First-principles data

LaNb3O6 (P63/mcm) was studied in DFT-HSE06, where its high-frequency relative permittivity equals 7.92, its min ω_opt(Γ) equals 64 cm^-1 and its top of the phonon spectrum at Γ with the LO–TO correction applied equals 724 cm^-1.

cubic Mg2Si (110)/tetragonal CuInS2 (110) was studied in r2SCAN+rVV10, where its separation work equals 1.19 J/m2, its d_min (film–substrate) equals 2.30 Å and its interface dipole Δ equals -0.703 eV.

Holes in AgInTeSe (I212121) was studied in HSE06+SOC, where its S at carrier concentration 1e+18 cm⁻³ and T = 900 K equals 530 uV/K, its S at carrier concentration 1e+19 cm⁻³ and T = 900 K equals 442 uV/K, its S at carrier concentration 1e+20 cm⁻³ and T = 900 K equals 253 uV/K and its S at carrier concentration 1e+21 cm⁻³ and T = 900 K equals 105 uV/K.

Within DFT-PBEsol, Hf2TaRu (P4/mmm) is found to have an elastic Debye temperature θ_D of 296.5 K.

Within r2SCAN with HSE06 band edges, the crystalline Ta3Rh–a-ZrO2 interface, with 2 interfacial O atoms per nm² (remark: a learned potential made the glass; doubtful) is found to have a Schottky barrier height for holes of 3.958 eV.

BaPtBiO6 (P312) ([11-20] axis strained uniaxially by +1%) was studied in MACE-MPA-0 (machine-learned potential), where its softest optical mode frequency at q = 0 (negative if unstable) equals 73.79 cm^-1.

ScIn2N3 (Immm) was studied in DFT-r2SCAN, where its mean atomic volume equals 12.3 Å³/atom.

ordered Cs0.75Li0.25I (Cmcm) was studied in r2SCAN+rVV10, where its energy above the convex hull equals 39 meV atom⁻¹, its cohesive energy equals 2.88 eV atom⁻¹, its crystallographic density D_x equals 3.86 g/cm^3 and its formation energy with SOC equals -1.641 eV atom⁻¹.

Within r2SCAN+rVV10, C4H14F4N2O2V (P-1) is found to have a K_0 of 32 GPa.

Within DFT-r2SCAN, Pb solute in Al at 600 K is found to have a grain-boundary segregation free energy ΔG_seg of -0.942 eV, a lowest site segregation energy ΔE_seg of -1.32 eV and a volume change per dissolved impurity atom of 16.9 Å3.

GeSn4S5 (R-3m) was studied in DFT-r2SCAN, where its formation energy equals -0.35 eV atom⁻¹.

Within Tersoff (force field), ZnO (P63mc) ((11-20) biaxial strain, ε = +1%) is found to have a softest optical mode frequency at q = 0 (negative if unstable) of 29.04 cm^-1.

C40H32N2O4 (P-1) was studied in r2SCAN+rVV10, where its formation energy equals -0.03 eV atom⁻¹.

C26H10F8 (P-1) was studied in r2SCAN+rVV10, where its formation energy equals -0.33 eV atom⁻¹.

Rb2TlLaCl6 (P21/c) was studied in r2SCAN+rVV10, where its mean Bader charge on rubidium atoms equals 0.87 e, its mean Bader charge on thallium atoms equals 0.75 e, its mean Bader charge on lanthanum atoms equals 2.11 e and its mean Bader charge on chlorine atoms equals -0.77 e.

Within DFT-r2SCAN, Ru2Co2Cu2AlGa (P4mm) is found to have a magnetization M of 0.55 μB per atom.

Within DFT-r2SCAN, Ni6PtSb (Fm-3m) is found to have an electronic DOS at the Fermi energy of 0.80 per eV per atom.

CsOs2O6 (Fd-3m) was studied in PBE+D3, where its formation energy equals -1.26 eV atom⁻¹.

AgF2 (P21/c) (-0.5% biaxial strain in the (001) plane) was studied in PET-OMat-S (machine-learned potential), where its softest optical mode frequency at q = 0 (negative if unstable) equals 59.05 cm^-1.

Within HSE06+SOC, electrons in the conduction band of Ta4Co5As5 (I-4) is found to have a highest power factor normalised by the relaxation time at room temperature of 22 ×10¹⁰ W/(m K² s), a highest power factor normalised by the relaxation time at 600 K of 50 ×10¹⁰ W/(m K² s) and a highest power factor normalised by the relaxation time at 900 K of 73 ×10¹⁰ W/(m K² s).

Within r2SCAN+rVV10, CsLiTlBr3 (P21/m) is found to have an energy above the convex hull of 48 meV atom⁻¹, a cohesive energy of 3.07 eV atom⁻¹, a crystallographic density D_x of 4.21 g/cm^3 and a formation energy with SOC of -1.506 eV atom⁻¹.

Ca2NiAlO5 (Ima2) was studied in DFT-r2SCAN, where its shear elastic modulus equals 67 GPa and its tensile modulus equals 175 GPa.

In6Ga7 (R-3m) was studied in DFT-r2SCAN, where its unscreened Drude plasma frequency ħω_p equals 8.59 eV, its lowest bare plasma energy over all polarisations equals 7.96 eV, its first (lowest) plasmon energy equals 12.16 eV, its localized surface plasmon resonance quality factor −ε_1/ε_2 at 633 nm equals 3.1, its absorptance averaged over the solar spectrum in the opaque limit equals 8 % and its visible transmittance T_vis at a film thickness of 10 nm equals 11 %.

Within G0W0 with the Bethe-Salpeter equation (from r2SCAN), NaTlS3 (Cm) (remark: estimated for the indirect exciton, with the direct one at 2.21 eV) is found to have a calculated optical gap E_opt from G_0W_0 plus the Bethe-Salpeter equation of 2.00 eV.

Within r2SCAN+rVV10 with HSE06 band edges, hexagonal CuScO2 (10-10) on a tetragonal OsAl2 (001) substrate is found to have a valence band step from OsAl2 to CuScO2 of -1.51 eV and a conduction band step from OsAl2 to CuScO2 of 1.11 eV.

Holes in Sr2ZnF6 (Cmce) was studied in HSE06+SOC (remark: The holes are so heavy that they may hop rather than move in bands, which the calculation assumes), where its S at carrier concentration 1e+18 cm⁻³ and T = 600 K equals 843 uV/K, its S at carrier concentration 1e+19 cm⁻³ and T = 600 K equals 645 uV/K, its S at carrier concentration 1e+20 cm⁻³ and T = 600 K equals 446 uV/K and its S at carrier concentration 1e+21 cm⁻³ and T = 600 K equals 245 uV/K.

LuBO3 (Pmmn) was studied in r2SCANh, where its calculated band gap equals 5.34 eV.

Mo3Al4Si2 (C2) was studied in DFT-r2SCAN, where its plasma energy ħω_p equals 3.03 eV, its RMS Fermi velocity equals 3.24 ×10⁵ m/s, its ρ_0 × λ equals 19.0 ×10⁻¹⁶ Ω m², its minimum plasma frequency equals 2.60 eV, its ω_p,max equals 3.39 eV and its product of bulk resistivity and mean free path (ρ_0λ) along the optimal axis equals 16.1 ×10⁻¹⁶ Ω m².

Within r2SCAN+rVV10, RbAlSe2 (C2/c) is found to have a weighted surface energy of the Wulff shape of 0.26 J/m2, an area fraction of the dominant facet family in the Wulff shape of 43 %, a flatness of the Wulff polyhedron of 1.09, an elongation of the equilibrium morphology of 3.04, an ECS sphericity of 0.79 and a ΔE_f (5 nm particle) of -1.261 eV atom⁻¹.

BaNiPdSn2 (I-4m2) was studied in DFT-r2SCAN, where its unscreened Drude plasma frequency ħω_p equals 4.48 eV, its lowest bare plasma energy over all polarisations equals 4.04 eV, its first (lowest) plasmon energy equals 11.11 eV, its absorptance averaged over the solar spectrum in the opaque limit equals 46 %, its visible transmittance T_vis at a film thickness of 10 nm equals 33 % and its width of the hyperbolic region equals 0.00 eV.

Within DFT-r2SCAN, ScMo2Fe9 (R-3m) is found to have a shear elastic modulus of 93.2 GPa, a tensile modulus of 236 GPa, a ν of 0.26, a crystallographic density D_x of 7.73 g/cm^3, a modulus of hydrostatic compression of 167 GPa and a universal anisotropy index A^U of 0.08.

Within r2SCAN+rVV10 shifted to the HSE06 gap, CsBaPS4 (Pnma) is found to have a photon energy hν at the 1 per micron onset of direct absorption of 4.00 eV, a calculated excess of the optical onset over the energy gap of 0.62 eV, a photon energy hν at the 10 per micron onset of direct absorption of 4.86 eV, an absorption coefficient at 589 nm from direct transitions of 0.00 per μm and a limiting efficiency of a 0.5-micrometre-thick solar cell based on the direct absorption spectrum of 0.1 %.